Measurements on MgF2 (P42/mnm) find a refractive index of 1.35 (at 4300 nm, Irtran-1) and a size of the birefringence of 0.012 (single crystal, at 589.3 nm). With HSE06, on the structure from r2SCAN+rVV10, of the electrons alone, at long wavelengths, we obtain for rutile MgF₂ [P4₂/mnm, No. 136] a refractive index n (HSE06) of 1.386 and a birefringence at the HSE06 level of 0.012. Experiment gives Na3AlF6 (P21/c) a refractive index of 1.338. Experiment gives Na3AlF6 (cryolite, P21/c) a size of the birefringence of 0.001 (single crystal, at 589 nm). Calculations on Na₃AlF₆ [P-31c, No. 163] with HSE06, on the structure from r2SCAN+rVV10, of the electrons alone, at long wavelengths yield a refractive index n (HSE06) of 1.315 and a birefringence at the HSE06 level of 0.001. With HSE06, on the structure from r2SCAN, of the electrons alone, at long wavelengths, we obtain for CaMg₂N₂ [P-3m1, No. 164] a refractive index n (HSE06) of 2.221 and a birefringence at the HSE06 level of 0.090. With HSE06, on the structure from r2SCAN, of the electrons alone, at long wavelengths, we obtain for NaScTi2O6 [Pc] a refractive index n (HSE06) of 2.257 and a birefringence at the HSE06 level of 0.074. Measurements on KBF4 (Pnma) find a refractive index of 1.3 (avogadrite, at 589 nm) and a size of the birefringence of 0.001. Calculations on avogadrite (KBF₄) with HSE06, on the structure from r2SCAN+rVV10, of the electrons alone, at long wavelengths yield a refractive index n (HSE06) of 1.349 and a birefringence at the HSE06 level of 0.002. Experimentally, LiBaF3 (Pm-3m) has a refractive index of 1.544 (at 632.8 nm). Calculations on LiBaF₃ [Pm-3m, No. 221] with HSE06, on the structure from r2SCAN+rVV10, of the electrons alone, at long wavelengths yield a refractive index n (HSE06) of 1.567 and a birefringence at the HSE06 level of 0.000. Calculations on LuBeF₅ [P4/n, No. 85] with HSE06, on the structure from r2SCAN, of the electrons alone, at long wavelengths yield a refractive index n (HSE06) of 1.405 and a birefringence at the HSE06 level of 0.005.